Simulation summary

barium triselenide (BaSe3) [C2/m, No. 12] by PET-OMat-S (machine-learned potential) => unit-cell volume 242.6 Å³, number of atoms in the cell 8
Zr4C2SO [R-3m] by r2SCAN => volume of the unit cell (hexagonal axes, Z = 3) 338.6 Å³
Ga2SiAsSe2 [P3m1, No. 156] by r2SCAN+rVV10 => cell volume (12 atoms) 287.2 Å³, volume per atom 23.93 Å³
Ru2As3P [Pm] by PBEsol => cell volume 96.02 Å³, number of formula units Z 1
Ti2TaPb [P4/mmm] by r2SCAN => cell volume V (4 atoms) 74.68 Å³
Au5PdSn6 [P-3m1, No. 164] by SevenNet-0 (machine-learned potential) => volume of the unit cell (Z = 1) 280.5 Å³, volume per atom 23.38 Å³
LuScMn2Ru2Ge4 [C222] by r2SCAN => volume of the unit cell (Z = 2) 333.3 Å³
Pt6InSb [P4/mmm, No. 123] by r2SCAN => unit cell volume (8 atoms) 130.9 Å³